Task: estimate the r²SCAN result for Sc8AsP3Te3 (R-3m).
Answer: Sc 3d partial density of states at the Fermi level per eV per Sc atom 0.81, As 4s partial density of states at the Fermi level per eV per As atom 0.003, As 4p partial density of states at the Fermi level per eV per As atom 0.031, P 3p partial density of states at the Fermi level per eV per P atom 0.050, Te 5s partial density of states at the Fermi level per eV per Te atom 0.003 and Te 5p partial density of states at the Fermi level per eV per Te atom 0.080